Computed values

## MoH2 in Fm-3m
DFT-PBE results
electronic density of states near the Fermi level (within about 0.2 eV): 0.422 states/eV per atom
mean magnitude of the group velocity on the Fermi surface: 5.583 10⁵ m/s
isotropic shear modulus μ (Hill approximation): 92.67 GPa
modulus of elasticity (Hill average): 242.3 GPa
direction-averaged ωp: 7.217 eV
directionally averaged resistivity–mean free path product: 5.693 10⁻¹⁶ Ω m²